Calculated properties

- Al₈W (#139): r²SCAN unit cell volume (Z = 2) 281.2 Å³, volume per atom 15.62 Å³
- TiHfPbSrO₆ (#82): r²SCAN conventional cell volume 258.2 Å³, number of atoms in the cell 20, volume per atom 12.91 Å³
- Mn₃SiO₈ (#12): HSE06 unit cell volume (24 atoms) 210.0 Å³, volume per atom 8.750 Å³
- Cu₃Rb₂KP₂ (#166): HSE06 unit cell volume (hexagonal axes, Z = 3) 622.9 Å³